Computed values

r2SCAN predicts that ZrTiGe2O8 (I-4) has a unit cell volume of 239.3 Å³ and a number of formula units Z of 2. HSE12 gives Al<sub>5</sub>NiPt<sub>2</sub>CuCo (Amm2) a unit cell volume (Z = 2) of 265.4 Å³ and a volume per atom of 13.27 Å³.